Computed values

[r2SCAN meta-GGA] norsethite-type BaFe(CO₃)₂ [R3̄m] (remark: the magnetic order is undecided): maximum on-site magnetic moment = 3.43 Bohr magnetons, magnetisation μ0M = 0.00 T
[r2SCAN meta-GGA] V2Re2NiBe7 [P-3m1]: maximum on-site magnetic moment = 0.69 Bohr magnetons, magnetisation μ0M = 0.00 T, Fermi-level spin polarization magnitude = 0.0 %, energy of the lowest non-ferromagnetic order relative to the ferromagnetic state = -2 meV per magnetic atom